First-principles data

Within optB88-vdW, Sb2TeSe [R-3m, #166] (remark: doubtful: it relaxed to a cell whose proportions differ from the given one's by over 8%) is found to have a unit cell volume (hexagonal axes) of 364.2 Å³ and a number of formula units Z of 3.
Na3LaO3 [Pm-3m] was studied in r2SCAN meta-GGA, where its unit cell volume (Z = 1) equals 114.6 Å³.
Within r2SCAN meta-GGA, Yb4Os6O19 [I23, #197] is found to have a unit-cell volume of 708.8 Å³ and a number of atoms in the cell of 58.
Within PET-OMat-S (machine-learned potential), Mn2InSbO6 [R3, #146] (remark: not the ground state) is found to have a volume of the conventional unit cell (hexagonal axes, 30 atoms) of 372.2 Å³ and a volume per atom of 12.41 Å³.
Within r2SCAN meta-GGA, Zr4InAsN2 [P-6m2, #187] is found to have a unit cell volume of 133.8 Å³ and a number of atoms in the cell of 8.
Within MACE-MPA-0 (machine-learned potential), La2Zn2GeIn [Amm2, #38] (remark: doubtful: it relaxed to a cell whose proportions differ from the given one's by over 8%) is found to have a unit-cell volume (12 atoms) of 300.0 Å³.
HfZr2Ti3N6 [C2/m] was studied in r2SCAN meta-GGA, where its cell volume V (24 atoms) equals 257.5 Å³.
Within GFN1-xTB (tight binding), Si2CGe [R3m] is found to have a cell volume (hexagonal axes) of 199.1 Å³ and a number of formula units Z of 3.